[r²SCAN+rVV10] ZnErTlS3 in Cmcm: unit cell volume = 566.9 Å³, number of atoms in the cell = 24
[PET-OMat-S (machine-learned potential)] GaSc5N6 in P-6m2: unit cell volume (12 atoms) = 159.3 Å³, volume per atom = 13.28 Å³
[r²SCAN+U] CaFeAmO4 in Cmc21: cell volume V = 358.7 Å³, number of atoms in the cell = 28
[vdW-DF-cx] InCaTe2 in P-3m1: unit cell volume (Z = 3) = 369.1 Å³
[SevenNet-l3i5 (machine-learned potential)] ZrCo2Si2 in I4/mmm: cell volume = 135.8 Å³, number of atoms in the cell = 10
[r²SCAN] PtRh2Mo in Ama2: cell volume = 230.6 Å³, number of formula units Z = 4, volume per atom = 14.41 Å³
[r²SCAN] ZrSc2In in P4/mmm: volume of the conventional unit cell = 92.58 Å³, number of atoms in the cell = 4, volume per atom = 23.15 Å³
[MACE-MPA-0 (machine-learned potential)] CuLiO2 in Cmcm: conventional cell volume = 178.5 Å³, number of formula units Z = 4
[r²SCAN+rVV10] GaZnPO in P63mc: volume of the conventional unit cell (Z = 2) = 128.6 Å³
[r²SCAN] NaRbH2I4 in I222: unit-cell volume = 579.3 Å³, number of atoms in the cell = 16, volume per atom = 36.21 Å³
[r²SCAN] Ni2Nb3Ta in Fmm2: volume of the conventional unit cell (24 atoms) = 373.2 Å³, volume per atom = 15.55 Å³
[PBE+D3(BJ)] NbSTe in R3m: unit-cell volume (hexagonal axes) = 194.5 Å³, number of atoms in the cell = 9
[r²SCAN+rVV10] PbO4H4 in Pc: cell volume V (Z = 2) = 166.3 Å³
[PBE] ZnNdRbTe3 in Cmcm: unit-cell volume (Z = 4) = 899.0 Å³
[r²SCAN+rVV10] K3Sr16Sm5SbAsS22 in Cm: unit cell volume (96 atoms) = 2618 Å³
[SCAN+rVV10] PtFe in Pm-3m (remark: not the ground state): unit cell volume = 27.31 Å³, number of formula units Z = 1